Simulation summary

r2SCAN+rVV10 gives C6H12F6O8S4Sr (C2/c) a 11 component of the elastic stiffness tensor in Voigt notation of 21.9 GPa, a 12 component of the elastic stiffness tensor in Voigt notation of 7.2 GPa, a 13 component of the elastic stiffness tensor in Voigt notation of 12.3 GPa, a 22 component of the elastic stiffness tensor in Voigt notation of 29.6 GPa, a 23 component of the elastic stiffness tensor in Voigt notation of 7.1 GPa and a 33 component of the elastic stiffness tensor in Voigt notation of 34.7 GPa.
r²SCAN predicts that InBi₃O₆ (R3̄, No. 148) has a 11 component of the elastic stiffness tensor in Voigt notation of 115 GPa, a 12 component of the elastic stiffness tensor in Voigt notation of 43.6 GPa, a 13 component of the elastic stiffness tensor in Voigt notation of 49.6 GPa, a 33 component of the elastic stiffness tensor in Voigt notation of 108 GPa, a 44 component of the elastic stiffness tensor in Voigt notation of 31.7 GPa and a 14 component of the elastic stiffness tensor in Voigt notation of -4.4 GPa.
r²SCAN predicts that Y3Zn4Al2 (C2/m) has a 11 component of the elastic stiffness tensor in Voigt notation of 153 GPa, a 12 component of the elastic stiffness tensor in Voigt notation of 44.4 GPa, a 13 component of the elastic stiffness tensor in Voigt notation of 30.0 GPa, a 22 component of the elastic stiffness tensor in Voigt notation of 163 GPa, a 23 component of the elastic stiffness tensor in Voigt notation of 42.1 GPa and a 33 component of the elastic stiffness tensor in Voigt notation of 147 GPa.
r²SCAN gives Ag₄Mg₃Y₂ (P3̄m1, No. 164) a 11 component of the elastic stiffness tensor in Voigt notation of 102 GPa, a 12 component of the elastic stiffness tensor in Voigt notation of 50.6 GPa, a 13 component of the elastic stiffness tensor in Voigt notation of 48.9 GPa, a 33 component of the elastic stiffness tensor in Voigt notation of 82.0 GPa, a 44 component of the elastic stiffness tensor in Voigt notation of 13.6 GPa and a 14 component of the elastic stiffness tensor in Voigt notation of 13.5 GPa.
r²SCAN gives Ga₂Ru (Fddd, No. 70) a 11 component of the elastic stiffness tensor in Voigt notation of 322 GPa, a 12 component of the elastic stiffness tensor in Voigt notation of 82.5 GPa, a 13 component of the elastic stiffness tensor in Voigt notation of 131 GPa, a 22 component of the elastic stiffness tensor in Voigt notation of 281 GPa, a 23 component of the elastic stiffness tensor in Voigt notation of 113 GPa and a 33 component of the elastic stiffness tensor in Voigt notation of 387 GPa.
r²SCAN gives W₂Sr₂N₅ (C2/m, No. 12) a 46 component of the elastic stiffness tensor in Voigt notation of 13.8 GPa.
r²SCAN gives Hf₃Sc₂N₄ (P3̄m1, No. 164) a 11 component of the elastic stiffness tensor in Voigt notation of 428 GPa, a 12 component of the elastic stiffness tensor in Voigt notation of 90.0 GPa, a 13 component of the elastic stiffness tensor in Voigt notation of 118 GPa, a 33 component of the elastic stiffness tensor in Voigt notation of 405 GPa, a 44 component of the elastic stiffness tensor in Voigt notation of 128 GPa and a 14 component of the elastic stiffness tensor in Voigt notation of 21.3 GPa.
r²SCAN predicts that PtRhSr₂ (Amm2, No. 38) has a 11 component of the elastic stiffness tensor in Voigt notation of 104 GPa, a 12 component of the elastic stiffness tensor in Voigt notation of 18.8 GPa, a 13 component of the elastic stiffness tensor in Voigt notation of 43.8 GPa, a 22 component of the elastic stiffness tensor in Voigt notation of 77.3 GPa, a 23 component of the elastic stiffness tensor in Voigt notation of 36.1 GPa and a 33 component of the elastic stiffness tensor in Voigt notation of 67.0 GPa.
r²SCAN predicts that In₂AgMg₆ (C2/m, No. 12) has a 44 component of the elastic stiffness tensor in Voigt notation of 21.7 GPa, a 55 component of the elastic stiffness tensor in Voigt notation of 16.4 GPa, a 66 component of the elastic stiffness tensor in Voigt notation of 23.6 GPa, a 15 component of the elastic stiffness tensor in Voigt notation of 5.2 GPa, a 25 component of the elastic stiffness tensor in Voigt notation of -3.4 GPa and a 35 component of the elastic stiffness tensor in Voigt notation of -2.2 GPa.
r²SCAN predicts that CaPdGa2 (Cmcm) has a 44 component of the elastic stiffness tensor in Voigt notation of 25.9 GPa, a 55 component of the elastic stiffness tensor in Voigt notation of 58.6 GPa and a 66 component of the elastic stiffness tensor in Voigt notation of 21.6 GPa.
r²SCAN predicts that Al₃Ga₄Zn₄ (P1̄, No. 2) has a 24 component of the elastic stiffness tensor in Voigt notation of 7.9 GPa, a 25 component of the elastic stiffness tensor in Voigt notation of 1.2 GPa, a 26 component of the elastic stiffness tensor in Voigt notation of 0.3 GPa, a 34 component of the elastic stiffness tensor in Voigt notation of 18.2 GPa, a 35 component of the elastic stiffness tensor in Voigt notation of 0.5 GPa and a 36 component of the elastic stiffness tensor in Voigt notation of 0.0 GPa.
r2SCAN+U gives CrP₄O₁₂ (P1̄, No. 2) a 44 component of the elastic stiffness tensor in Voigt notation of 42.1 GPa, a 55 component of the elastic stiffness tensor in Voigt notation of 36.5 GPa, a 66 component of the elastic stiffness tensor in Voigt notation of 26.4 GPa, a 14 component of the elastic stiffness tensor in Voigt notation of 0.0 GPa, a 15 component of the elastic stiffness tensor in Voigt notation of -8.8 GPa and a 16 component of the elastic stiffness tensor in Voigt notation of -12.6 GPa.